Simulation summary

rhombohedral magnesium nickel oxide (MgNi4O8) (R-3m), (01-12)-oriented surface / r²SCAN+U / E_surf 1.1 J/m2
rhombohedral Y2RuIr3 intermetallic (R-3m), (10-14)-oriented surface / r²SCAN / E_surf 2.2 J/m2
cubic WFe4Pt intermetallic (F-43m), (100)-oriented surface, terminated by half a plane of Pt over 2 Fe / r²SCAN / E_surf 2.6 J/m2
triclinic cesium tin selenide (CsSnSe3) (P-1), (100)-oriented surface / r²SCAN+rVV10 / E_surf 0.3 J/m2